Computed values

Within r2SCAN, Chevrel-phase Mo6NdSe8 is found to have a Fermi-level density of states of 0.55 per eV per atom.